Formula	Space group	Method	Result
WRh2Pt	Ama2	r2SCAN	unscreened free-carrier plasma energy ħω_p 2.93 eV; unscreened plasma energy (minimum over polarisation directions) 2.28 eV; solar absorptivity of the opaque material 37 %; luminous transmittance T_lum for a 10 nm thin film 9 %; width of the energy range where the principal components of Re ε differ in sign 0.00 eV; absorptive part ε2 of the interband dielectric function averaged from 800 to 2500 nm 48
AlP₂Sc₆Se₃	No. 12	r2SCAN	unscreened free-carrier plasma energy ħω_p 3.04 eV; unscreened plasma energy (minimum over polarisation directions) 2.63 eV; energy of the lowest-lying plasmon 17.70 eV; solar absorptivity of the opaque material 56 %; luminous transmittance T_lum for a 10 nm thin film 47 %; width of the energy range where the principal components of Re ε differ in sign 0.00 eV
IrKP	No. 129	r²SCAN+rVV10	unscreened free-carrier plasma energy ħω_p 3.03 eV; unscreened plasma energy (minimum over polarisation directions) 0.91 eV; energy of the lowest-lying plasmon 4.91 eV; onset of interband transitions 0.39 eV; photon-energy span of the clear window above the plasmon 0.00 eV; solar absorptivity of the opaque material 64 %
B₄BaRh₄	No. 86	r2SCAN	unscreened free-carrier plasma energy ħω_p 2.96 eV; unscreened plasma energy (minimum over polarisation directions) 2.02 eV; energy of the lowest-lying plasmon 18.77 eV; solar absorptivity of the opaque material 48 %; luminous transmittance T_lum for a 10 nm thin film 24 %; width of the energy range where the principal components of Re ε differ in sign 0.00 eV